SnTeSe (#62) by HSE06 -> calculated fundamental gap including spin–orbit effects 0.00 eV
Tl3Cr2USe6 (#12) by r2SCAN+rVV10 -> calculated fundamental gap including spin–orbit effects 0.00 eV